We ran r²SCAN on cuprite (Cu2O) (uniaxial strain ∥ [110]: +1.5%) and found that its calculated density is 6.205 g/cm³, its average nearest-neighbour interatomic distance is 1.839 angstrom, its shortest bond length from Cu to its first coordination sphere is 1.838 angstrom, its largest Cu–ligand distance in the first coordination shell is 1.840 angstrom and its average transverse strain is -0.716 %. As measured, unstrained Cu2O (cubic, Pn-3m) has a density of 6 g/cm³ (298 K).
We ran r²SCAN on Ca2Rh2In3Sn (Cm) and found that its elastic tensor component C44 is 59.9 GPa, its elastic tensor component C55 is 35.9 GPa, its elastic tensor component C66 is 27.1 GPa, its elastic tensor component C15 is 0.6 GPa, its elastic tensor component C25 is 1.2 GPa and its elastic tensor component C35 is 0.7 GPa.
We ran r²SCAN on the Co2Ni (100) surface (No. 63) (outermost layer half a plane of Ni, subsurface Co) and found that its sphere-integrated magnetic moment of the topmost nickel atoms is 0.84 Bohr magnetons and its sphere-integrated magnetic moment of the topmost cobalt atoms is 2.04 Bohr magnetons.
When BaRuAs (No. 129) (in the unit cell of BaRuP) is calculated with HSE, the lowest zone-center optical phonon frequency (negative if imaginary) is 63.54 cm^-1.
When MgCd2O3 (No. 36) is calculated with r2SCAN's bands fitted to HSE06's (with spin-orbit coupling), the HSE06+SOC band gap of the bands used is 2.27 eV.
When a cubic LaSn3(111)/trigonal Te(10-10) junction is calculated with r2SCAN+rVV10, the shortest film–substrate distance is 2.90 angstrom and the interface dipole potential is -0.83 eV.
We ran r²SCAN on V3Mo8 (C2/m) and found that its absorptive part of the interband relative permittivity at 0.5 eV is 38, its absorptive part of the interband relative permittivity at 0.75 eV is 34, its absorptive part of the interband relative permittivity at 1 eV is 41, its absorptive part of the interband relative permittivity at 1.25 eV is 38, its absorptive part of the interband relative permittivity at 1.5 eV is 34 and its absorptive part of the interband relative permittivity at 2 eV is 27.
We ran r2SCAN+rVV10 and r2SCAN on HgCdTe2 (No. 8) and found that its maximum longitudinal piezoelectric modulus e is 0.11 C/m2, its piezoelectric coefficient d_33 maximized over crystal orientation is 3.8 pC/N, its maximum piezoelectric strain constant in shear is 8.0 pC/N, its magnitude of d_h is 1.4 pC/N, its largest longitudinal piezoelectric voltage constant is 27.7 mV m/N and its square of the maximum thickness-mode electromechanical coupling factor is 0.1 %.
When NaB3SeO7 (No. 14) is calculated with HSE, the theoretical E_g (direct) is 6.12 eV and the theoretical band-gap energy (incl. SOC) is 6.10 eV.
When MoTiSe4 (P-6m2) is calculated with GGA-PBEsol (remark: doubtful: it includes the strain energy of another functional's geometry), the ΔE_f is -0.82 eV per atom.
When Rb2CuCrCl6 (No. 164) (up-up-down spin configuration) is calculated with HSE, the largest atomic spin magnetic moment is 2.738 Bohr magnetons and the ΔE relative to the FM-initialised state is 0.467 meV per Cr atom.
We ran r2SCAN shifted to the HSE06 gap on CrSi2 (Fddd) and found that its theoretical absorption onset relative to the band gap is 0.39 eV, its photon energy at which the direct absorption coefficient reaches 10 μm⁻¹ is 1.41 eV, its 589 nm absorption coefficient due to k-conserving transitions is 34 per μm and its photovoltaic efficiency limit of a 0.5 μm film from direct optical transitions is 16.9 %.
When Y3Au7Si4 (C2/m) is calculated with r²SCAN, the volume per atom is 18.6 Å³ per atom.
We ran HSE06 with spin–orbit coupling on electrons in the conduction band of CdZnGe2P4 (No. 82) and found that its S at carrier concentration 1e+18 cm⁻³ and T = 600 K is -523 μV/K, its S at carrier concentration 1e+19 cm⁻³ and T = 600 K is -330 μV/K, its S at carrier concentration 1e+20 cm⁻³ and T = 600 K is -176 μV/K and its S at carrier concentration 1e+21 cm⁻³ and T = 600 K is -95 μV/K.
When amorphous Si73Y27 oxynitride with 12% N is calculated with HSE (remark: a learned potential made the glass), the theoretical band gap including tail states is 5.039 eV.
We ran r2SCAN+rVV10 on the Mössbauer signal from 119Sn nuclei in Sn5AsSe4 (No. 87) and found that its site-averaged isomer shift δ_IS (CaSnO3 or SnO2 reference) is 3.39 mm/s.
When the PdAg3 (0001) surface (No. 194) (11.6 Å thick film) is calculated with r²SCAN, the surface energy σ is 1.03 J m-2.
When Mg5Zn (No. 155) is calculated with HISS, the theoretical E_gap is 0.00 eV.
We ran HSE on vanadium at the Te position in non-crystalline Te33.33O66.67 (at.%) (mean value for the sites sampled) (remark: this method missed its lab check; a learned potential made the glass; only 2 of 6 sites gave a value) and found that its vertical charge transition level above the VBM, charge -2 to -1 is 2.12 eV and its vertical defect level below E_c, charge state -2 to -1 is 1.85 eV.
When CoF3 (No. 15) is calculated with r2SCAN+U, the elastic tensor component C46 is -36.5 GPa.
We ran r2SCAN+rVV10 with HSE06 band edges on tetragonal AgGaS2(103) covered by monoclinic AlGa3N4(010) [wurtzite (11-20)] and found that its valence band offset (AlGa3N4 relative to AgGaS2) is -0.574 eV and its conduction band offset (AlGa3N4 relative to AgGaS2) is 0.888 eV.
When InNiGaF6 (No. 149) is calculated with r²SCAN, the Debye temperature Θ_D from the average sound velocity is 250.9 K.
We ran r2SCAN with spin–orbit coupling on YFeIrGe2 (No. 119) and found that its Fe orbital magnetic moment (spin quantization axis along b) is 0.100 Bohr magnetons.
When Zr4SbAs2P (No. 187) is calculated with r²SCAN, the free-carrier plasma frequency is 2.55 eV, the Fermi velocity v_F (rms) is 4.38 ×10⁵ m/s, the ρ·λ is 36.3 ×10⁻¹⁶ Ω m², the lowest plasma frequency ω_p is 1.88 eV, the largest intraband plasma frequency is 2.83 eV and the ρ_0λ along the best axis is 29.9 ×10⁻¹⁶ Ω m².
We ran r²SCAN on LaFeC2 (No. 9) and found that its maximum sphere-projected spin moment is 1.72 Bohr magnetons, its average spin splitting in the highest 1 eV of occupied states is 0.177 eV, its mean spin splitting ⟨ΔE_s⟩ of the empty bands (lowest 1 eV) is 0.21 eV, its maximum current spin polarization is 30 % and its energy of the most stable non-altermagnetic spin configuration with respect to the most stable altermagnetic one is 4.3 meV per magnetic atom.
We ran HSE on ScZn3GaS6 (No. 160) and found that its volume per atom is 20.5 Å³ per atom.
When electrons in the conduction band of cubic CsPbCl3 (No. 221) is calculated with r2SCAN with spin–orbit coupling, the peak τ-scaled power factor σS²/τ at 900 K under the constraint abs(S) ≥ 100 μV K⁻¹ is 9.5 ×10¹⁰ W/(m K² s).
We ran r²SCAN on RhIrZnSn (No. 216) and found that its ε_1 at 633 nm is 4.7 and its imaginary part of the dielectric constant at a wavelength of 633 nm is 16.
We ran r2SCAN+SOC on Pb substituting for Ga in Zr5Co2Ga (I4/mcm) (1 in 4) and found that its density of states within about 0.4 eV of the Fermi energy is 1.036 states/eV per atom.
We ran PBEsol+DMFT at 600 K with a fixed double counting on SrNiN (No. 62) and found that its share of the density of states projected onto magnetic ions at the poorer gap edge in dynamical mean-field theory (0 if there is no gap or a wide band sets it) is 0.00 %.
We ran r²SCAN on Zr2RhAu (No. 38) and found that its hyperbolic window width is 0.00 eV and its ⟨ε_2^inter⟩ (800–2500 nm) is 45.
We ran GGA-PBEsol on O_i^× in Sr4Zn (No. 139) (in the zinc-rich limit, using a cell of 25 atoms) and found that its formation enthalpy is -5.19 eV.